{"formula": "RhTiS3", "sg": "P3, No. 143", "xc": "r²SCAN+rVV10", "E_f [eV/atom]": -1.13}
{"formula": "C12H16BN6NaS3", "sg": "P-1, No. 2", "xc": "r²SCAN+rVV10 shifted to the HSE06 gap", "lowest photon energy with direct absorption coefficient α_dir ≥ 1 μm⁻¹ [eV]": 4.29, "theoretical absorption onset energy minus bandgap [eV]": 0.08, "lowest photon energy with direct absorption coefficient α_dir ≥ 10 μm⁻¹ [eV]": 4.58, "α_direct at λ = 589 nm [per μm]": 0.00, "ideal solar cell efficiency for a 0.5 μm thick absorber with direct absorption only [%]": 0.0}
{"formula": "body-centered tetragonal In(101) grown on cubic GaSb(110), coincidence cell 3", "xc": "r²SCAN+rVV10", "smallest cross-interface atomic separation [Å]": 2.70, "interface dipole potential step ΔV [eV]": -0.470}
{"formula": "Ag3CuF6", "sg": "P21/c, No. 14", "xc": "DFT-r2SCAN", "energy above the convex hull [meV/atom]": 0.0, "crystal binding energy relative to isolated atoms [eV/atom]": 3.22, "calculated density [g/cm³]": 6.21}
{"formula": "In4BiSb3", "sg": "I4mm, No. 107", "case": "under an applied pressure of 1.5 GPa", "xc": "DFT-PBEsol", "remark": "without LO-TO splitting", "highest Γ-point phonon frequency [cm⁻¹]": 144}
{"formula": "Sn3W(PO4)6", "sg": "R3, No. 146", "xc": "DFT-r2SCAN", "15 component of the elastic stiffness tensor in Voigt notation [GPa]": -1.3}
{"formula": "SrMgPdSn2", "sg": "P4/nmm, No. 129", "xc": "DFT-r2SCAN", "occupation n_4d per Pd atom": 9.4, "occupied Pd 4d band center relative to the Fermi level [eV]": -3.34, "occupation n_5s per Sn atom": 1.6, "occupied Sn 5s band center relative to the Fermi level [eV]": -7.29, "occupation n_5p per Sn atom": 3.4, "occupied Sn 5p band center relative to the Fermi level [eV]": -2.27}
{"formula": "Ta4GeC2P", "sg": "P-6m2, No. 187", "xc": "DFT-PBEsol", "E_f [eV/atom]": -0.72}
{"formula": "indium(III) antimonide (InSb)", "case": "under an applied pressure of 3 GPa", "xc": "DFT-r2SCAN", "theoretical electronic band gap [eV]": 0.39, "measured": "InSb (zincblende, F-43m) at ambient pressure: band gap = 0.17 eV (300 K)"}
{"formula": "LiCuZrSeS2", "sg": "Cmcm, No. 63", "xc": "DFT-r2SCAN", "theoretical minimum vertical gap between the valence and conduction bands [eV]": 0.45}
{"formula": "KCu3F6", "sg": "P1, No. 1", "xc": "DFT-HSE06", "theoretical Eg (one spin channel) [eV]": 4.68}
{"formula": "Cd2Hg2SeS2Te", "sg": "Pm, No. 6", "xc": "DFT-r2SCAN", "calculated density [g/cm³]": 6.462, "average nearest-neighbour interatomic distance [Å]": 2.611, "a-axis length [Å]": 7.080, "length of lattice vector b [Å]": 4.346, "cell parameter along the c axis [Å]": 7.488, "conventional-cell β [deg]": 90.09}